HfSnO4 (space group C2/c), -0.75% biaxial strain in the (100) plane by r2SCAN meta-GGA => longest O bond length in the first coordination shell 2.212 Å, lattice strain Δd/d_0 of the (100) planes 0.423 %
y-Y2Si2O7, -1% (001) biaxial strain by r2SCAN meta-GGA => longest O bond length in the first coordination shell 1.680 Å, lattice strain Δd/d_0 of the (001) planes 0.708 %